DFT results

When La2Cu4AsP3 (space group P-4m2) is calculated with r²SCAN, the unit-cell volume is 171.7 Å³, the number of formula units Z is 1 and the volume per atom is 17.17 Å³.
We ran r²SCAN on BaAu2P4 (space group Fddd) and found that its unit cell volume is 1305 Å³ and its number of atoms in the cell is 56.
We ran r2SCAN+U on monoclinic FeMgAgLaO6 (space group Pc, monoclinic) and found that its unit cell volume (Z = 2) is 240.4 Å³.
When tetragonal cerium molybdenum technetium silicide Ce2MoTcSi2 (space group P-4m2, tetragonal) is calculated with GGA-PBE, the cell volume V is 125.0 Å³, the number of formula units Z is 1 and the volume per atom is 20.84 Å³.
When trigonal Al2GeSiTe6 (space group P31m, trigonal) is calculated with r2SCAN+rVV10, the cell volume V is 295.0 Å³ and the number of formula units Z is 1.
We ran r²SCAN on orthorhombic Zr6NbIr5 intermetallic (space group Cmmm, orthorhombic) and found that its volume of the unit cell (24 atoms) is 432.5 Å³.
When orthorhombic SbO2 (antimony dioxide) (space group Pna2_1, orthorhombic) is calculated with r2SCANh, the unit cell volume is 309.8 Å³ and the number of atoms in the cell is 24.
We ran r²SCAN on orthorhombic Sr3O6P (space group Cmc2_1, orthorhombic) and found that its volume of the unit cell (40 atoms) is 642.4 Å³ and its volume per atom is 16.06 Å³.
We ran r2SCAN+rVV10 on tetragonal potassium osmium oxide KOs2O6 (space group I4_122, tetragonal) and found that its volume of the unit cell is 508.7 Å³ and its number of formula units Z is 4.
We ran r²SCAN on orthorhombic WBO4 (space group Amm2, orthorhombic) and found that its unit-cell volume is 231.8 Å³ and its number of atoms in the cell is 24.
When trigonal IrCo3Ru2 intermetallic (space group P-3m1, trigonal) is calculated with GGA-PBEsol, the cell volume (Z = 1) is 73.47 Å³.
When hexagonal CdSrOTe (space group P6_3mc, hexagonal) is calculated with SevenNet-l3i5 (machine-learned potential), the unit cell volume is 212.9 Å³, the number of atoms in the cell is 8 and the volume per atom is 26.61 Å³.
We ran Buckingham (force field) on rutile titanium(IV) oxide and found that its unit-cell volume is 60.73 Å³ and its number of formula units Z is 2.
When triclinic GeSiTe3 (space group P1, triclinic) is calculated with r2SCAN+rVV10, the unit cell volume is 691.0 Å³ and the number of atoms in the cell is 20.
We ran r²SCAN on hexagonal lutetium tantalum oxide LuTa7O19 (space group P-6c2, hexagonal) and found that its unit cell volume (54 atoms) is 662.0 Å³.
When half-Heusler hafnium nickel stannide is calculated with LDA, the cell volume is 213.4 Å³ and the number of formula units Z is 4.